First-principles data

At the r2SCAN meta-GGA level, cubic NiPtPuU (space group F-43m) shows a plutonium 5f occupation number per atom of 5.5, a centroid of the occupied Pu 5f PDOS (EF = 0) of -1.20 eV, a nickel 3d occupation number per atom of 8.8, a centroid of the occupied Ni 3d PDOS (EF = 0) of -1.76 eV, a platinum 5d occupation number per atom of 8.6 and a centroid of the occupied Pt 5d PDOS (EF = 0) of -4.22 eV. According to r2SCAN meta-GGA, monoclinic KMoNa3O5 (space group C2/m) has a conduction-band effective mass of 5.80 m0. At the r²SCAN+rVV10 level, a Pd(110) contact to monolayer ZrS3 (remark: the sheet didn't stay whole) shows an energy per unit area to separate the interface into unrelaxed slabs of 2.26 J/m², a monolayer–substrate separation of 1.86 Å and a work function Φ of the contact of 4.90 eV. At the r2SCAN meta-GGA level, monoclinic As2O7Ti (space group C2/c) shows a b-axis hole effective mass of 2.3 m0, a hole effective mass mh* at 25° from [100] of 3.5 m0 and a hole effective mass mh* at 25° from the (001) normal of 18 m0. At the r2SCAN meta-GGA level, Ni3Zn (space group Pm-3m) shows a free-carrier plasma energy without interband screening of 5.52 eV, a lowest plasmon energy ħω_pl of 11.00 eV, a plasmonic figure of merit −ε′/ε″ at 633 nm of 0.58, a solar absorptivity of the opaque material of 30 %, a fraction of daylight transmitted by a 10-nm-thick film of 24 % and a mean ε2 over 800–2500 nm (interband only, no Drude term) of 51. At the r²SCAN+U level, monoclinic CeO6Sr2U (space group P21/c) shows a local magnetic moment on Ce of 0.94 μB and a local magnetic moment on U of -0.90 μB. At the r²SCAN+rVV10 level, the (40-1) surface plane of monoclinic As2O4Sr (space group C2) (outermost layer As, subsurface O, O, O, As, Sr, O and As) shows an outward displacement of the outermost As atoms relative to the slab centre of -0.04 Å. According to r2SCAN meta-GGA, trigonal C3Ge2N3Zr8 (space group P-3m1) has a reflectance at a wavelength of 450 nm of 48 %, a reflectance at a wavelength of 550 nm of 58 %, a reflectance at a wavelength of 633 nm of 59 % and a reflectance at a wavelength of 650 nm of 59 %. According to r2SCAN meta-GGA, orthorhombic Ag2HgS2Se2Si (space group Fmm2) has an E_hull of 41 meV atom⁻¹, a cohesive energy of the solid of 3.09 eV atom⁻¹, a density of 5.73 g/cm^3 and a ΔEf with SOC of -0.362 eV atom⁻¹. At the r2SCAN meta-GGA level, monoclinic Au4HfIn (space group C2/m) shows a free-carrier plasma energy without interband screening of 3.71 eV, a minimum unscreened plasma energy over polarizations of 2.84 eV, a lowest plasmon energy ħω_pl of 11.72 eV, a plasmonic figure of merit −ε′/ε″ at 633 nm of 0.02, a solar absorptivity of the opaque material of 41 % and a fraction of daylight transmitted by a 10-nm-thick film of 17 %. According to DFT-LDA, tetragonal CaPd2Sn (space group P4/mmm) has a near-Fermi-level density of states (DOS, window half-width ≈ 0.2 eV) of 0.343 states/eV per atom and an average vF of 6.820 10⁵ m/s. At the r2SCAN meta-GGA level, monoclinic AuPt2Sr8 (space group C2/m) shows a DOS at EF of 0.63 per eV per atom.